| Crystal | Symmetry | Case | Theory | Result |
|---|---|---|---|---|
| Fe2SrPN | Cmcm | - | r2SCAN | resistivity × MFP, worst axis 241 ×10⁻¹⁶ Ω m² |
| Cu3LaS3 | Pnma | H_i center | the study of a defect in HSE06 (with r2SCAN's lattice and size correction) | HSE06 donor charge transition level below the conduction band minimum 1.18 eV; acceptor transition level of the defect above the valence band maximum (HSE06) 0.69 eV; HSE06 trap depth of the deepest defect level, relative to the nearest band edge 0.69 eV; E_f(H_i⁺, E_F = E_VBM) from HSE06 referenced to H2(g) 1.12 eV |
| Ti3NbV2(PO4)6 | R3 | - | r2SCAN+U | zz component of the Nb electric-field-gradient tensor in its principal axis system -2.39 ×10²¹ V/m²; EFG asymmetry parameter η at the Nb site 0.01; magnitude of the Nb quadrupole coupling constant 18.5 MHz; position of the highest-frequency peak in the niobium NQR spectrum 3.08 MHz |
| PdPt7 | Fm-3m | Ag_Pt center (next to 12 Pt), 1 of 28 replaced | r2SCAN+SOC | substitution energy E_sub 0.24 eV |